Within r2SCAN+rVV10, amorphous GeAsTeSe (atomic ratio Ge:As:Te:Se = 34:26:9:31) (remark: a learned potential made the glass; this method failed its lab check; its conductivities tend to be low) is found to have a κ_AF(100 K) of 0.156 W/m·K, a κ_AF(150 K) of 0.166 W/m·K, a κ_AF(200 K) of 0.170 W/m·K, a κ_AF(250 K) of 0.172 W/m·K, a κ_AF(400 K) of 0.174 W/m·K and a κ_AF(500 K) of 0.175 W/m·K.
amorphous Si–Ge–Na–O (20.9 at.% Si, 8.6 at.% Ge, 7.8 at.% Na and 62.8 at.% O) was studied in r2SCAN+rVV10 (remark: a learned potential made the glass; this method failed its lab check; its conductivities tend to be low), where its κ_AF(100 K) equals 0.395 W/m·K, its κ_AF(150 K) equals 0.517 W/m·K, its κ_AF(200 K) equals 0.595 W/m·K, its κ_AF(250 K) equals 0.648 W/m·K, its κ_AF(400 K) equals 0.742 W/m·K and its κ_AF(500 K) equals 0.776 W/m·K.